Computed values

Ge2Sc2Te5 [#164] | r2SCAN+rVV10 | calculated largest spacing between adjacent energy levels near the Fermi level: 0.786 eV | calculated electronic gap between occupied and empty levels: 0.786 eV